Computed values

tetragonal LaSc3Zn2 (P4/mmm, no. 123) by r²SCAN → energy above hull 46 meV/atom, cohesive energy 3.40 eV/atom, states at Fermi level 0.70 per eV per atom, unenhanced Sommerfeld coefficient 9.84 mJ/(mol K²), density 5.00 g/cm³
tetragonal EuBi2 (I4_1/amd, no. 141) by r2SCAN+rVV10 → energy above hull 9 meV/atom, cohesive energy 3.25 eV/atom, states at Fermi level 0.47 per eV per atom, unenhanced Sommerfeld coefficient 3.33 mJ/(mol K²), density 10.1 g/cm³, formation energy with spin-orbit coupling -0.762 eV/atom
monoclinic Cs2HPO4·2H2O (P2_1/c, no. 14) by r²SCAN → isochoric heat capacity (50 K) 71 J/(mol K), isochoric heat capacity (100 K) 116 J/(mol K), isochoric heat capacity (200 K) 164 J/(mol K), isochoric heat capacity (298 K) 199 J/(mol K), isochoric heat capacity (600 K) 260 J/(mol K), isochoric heat capacity (1000 K) 295 J/(mol K)
Ba2AgN (Cmcm) by r2SCAN+rVV10 → energy above hull 46 meV/atom, cohesive energy 3.58 eV/atom, states at Fermi level 0.06 per eV per atom, unenhanced Sommerfeld coefficient 0.60 mJ/(mol K²), density 5.98 g/cm³
YCo3Ga2 (P6/mmm) by r²SCAN → vibrational entropy (50 K) 15.6 J/(mol K), vibrational entropy (100 K) 61.2 J/(mol K), vibrational entropy (200 K) 141.0 J/(mol K), vibrational entropy (298 K) 195.6 J/(mol K), vibrational entropy (600 K) 297.0 J/(mol K), vibrational entropy (1000 K) 372.6 J/(mol K)
orthorhombic Ca3Au2Al9 (Immm, no. 71) by r²SCAN → energy above hull 66 meV/atom, cohesive energy 3.65 eV/atom, states at Fermi level 0.34 per eV per atom, unenhanced Sommerfeld coefficient 11.2 mJ/(mol K²), density 4.52 g/cm³, formation energy with spin-orbit coupling -0.416 eV/atom
orthorhombic La5Ga2 (Ibam, no. 72) by r²SCAN → energy above hull 40 meV/atom, cohesive energy 4.01 eV/atom, states at Fermi level 1.00 per eV per atom, unenhanced Sommerfeld coefficient 16.59 mJ/(mol K²), density 6.51 g/cm³
RuTlTeO6 (P312), (11-20) surface, 10.5 Å film by PBEsol+DMFT → electronic heat capacity coefficient γ 16.983 mJ/(mol K²)
tetragonal NbIr (P4/mmm, no. 123), under biaxial strain of -1.6% in the (100) plane by PBEsol+DMFT → electronic heat capacity coefficient γ 4.014 mJ/(mol K²)
tetragonal TiCo4Si3 (I4/mmm, no. 139), under 9 GPa pressure by PBEsol+DMFT → electronic heat capacity coefficient γ 40.320 mJ/(mol K²)
hexagonal Ba3Al5 (P6_3/mmc, no. 194) by r²SCAN → vibrational entropy (50 K) 49.6 J/(mol K), vibrational entropy (100 K) 122.4 J/(mol K), vibrational entropy (200 K) 232.8 J/(mol K), vibrational entropy (298 K) 305.6 J/(mol K), vibrational entropy (600 K) 440.8 J/(mol K), vibrational entropy (1000 K) 542.4 J/(mol K)
Ca3YPt4 (I4/mmm) by r²SCAN → energy above hull 30 meV/atom, cohesive energy 5.18 eV/atom, states at Fermi level 0.31 per eV per atom, unenhanced Sommerfeld coefficient 5.76 mJ/(mol K²), density 9.83 g/cm³, formation energy with spin-orbit coupling -0.981 eV/atom
V4WFe5 (P4/mmm) by r²SCAN → energy above hull 120 meV/atom, cohesive energy 4.99 eV/atom, states at Fermi level 0.74 per eV per atom, unenhanced Sommerfeld coefficient 17.5 mJ/(mol K²), density 8.61 g/cm³, formation energy with spin-orbit coupling 0.006 eV/atom
hexagonal CaCoOS (P6_3mc, no. 186) by r²SCAN → vibrational entropy (50 K) 6.8 J/(mol K), vibrational entropy (100 K) 26.8 J/(mol K), vibrational entropy (200 K) 67.6 J/(mol K), vibrational entropy (298 K) 99.6 J/(mol K), vibrational entropy (600 K) 164.0 J/(mol K), vibrational entropy (1000 K) 213.6 J/(mol K)
tetragonal Ir2TaAl (P4/mmm, no. 123) by r²SCAN → energy above hull 0.0 meV/atom, cohesive energy 7.35 eV/atom, states at Fermi level 0.38 per eV per atom, unenhanced Sommerfeld coefficient 3.64 mJ/(mol K²), density 16.83 g/cm³, formation energy with spin-orbit coupling -0.887 eV/atom
Ca2IrAl3 (R-3m) by r²SCAN → energy above hull 94 meV/atom, cohesive energy 4.23 eV/atom, states at Fermi level 0.45 per eV per atom, unenhanced Sommerfeld coefficient 6.42 mJ/(mol K²), density 5.05 g/cm³, formation energy with spin-orbit coupling -0.549 eV/atom
monoclinic Ca2IrSb2 (C2/m, no. 12) by r2SCAN+rVV10 → energy above hull 67 meV/atom, cohesive energy 4.38 eV/atom, states at Fermi level 0.45 per eV per atom, unenhanced Sommerfeld coefficient 5.35 mJ/(mol K²), density 6.91 g/cm³, formation energy with spin-orbit coupling -0.852 eV/atom
hexagonal PrCdTl (P6_3/mmc, no. 194) by r²SCAN → energy above hull 53 meV/atom, states at Fermi level 0.50 per eV per atom, unenhanced Sommerfeld coefficient 3.51 mJ/(mol K²), density 9.27 g/cm³, net moment without 4f moments 0.28 μB per formula unit, formation energy with spin-orbit coupling -0.462 eV/atom
cubic potassium hexafluoromanganate(IV) (K2MnF6) by r2SCAN+U → isochoric heat capacity (50 K) 58.5 J/(mol K), isochoric heat capacity (100 K) 108.0 J/(mol K), isochoric heat capacity (200 K) 162.0 J/(mol K), isochoric heat capacity (298 K) 188.1 J/(mol K), isochoric heat capacity (600 K) 213.3 J/(mol K), isochoric heat capacity (1000 K) 220.5 J/(mol K)
rhombohedral CaIn2SnO6 (R3, no. 146) by r²SCAN → vibrational entropy (50 K) 11 J/(mol K), vibrational entropy (100 K) 46 J/(mol K), vibrational entropy (200 K) 128 J/(mol K), vibrational entropy (298 K) 199 J/(mol K), vibrational entropy (600 K) 352 J/(mol K), vibrational entropy (1000 K) 474 J/(mol K)
PrAlSi2 (P-3m1) by r²SCAN → energy above hull 27 meV/atom, states at Fermi level 0.26 per eV per atom, unenhanced Sommerfeld coefficient 2.44 mJ/(mol K²), density 4.39 g/cm³
hexagonal Sc6RhIn2 (P-62m, no. 189) by r²SCAN → energy above hull 26 meV/atom, cohesive energy 4.37 eV/atom, states at Fermi level 0.64 per eV per atom, unenhanced Sommerfeld coefficient 13.68 mJ/(mol K²), density 4.91 g/cm³
monoclinic CaAu2Al3 (C2/m, no. 12) by r²SCAN → energy above hull 23 meV/atom, cohesive energy 3.90 eV/atom, states at Fermi level 0.35 per eV per atom, unenhanced Sommerfeld coefficient 4.98 mJ/(mol K²), density 7.35 g/cm³, formation energy with spin-orbit coupling -0.644 eV/atom
orthorhombic scandium oxyfluoride (ScOF) (Pnma, no. 62) by PBEsol → lowest optical phonon at the zone centre (negative if imaginary) 124.8 cm⁻¹, mean linear thermal expansion coefficient at 300 K 9.574 10⁻⁶/K, mean Grüneisen parameter at 300 K 1.377, heat capacity at constant pressure at 300 K 59.52 J/(mol K), entropy at 298.15 K 51.87 J/(mol K)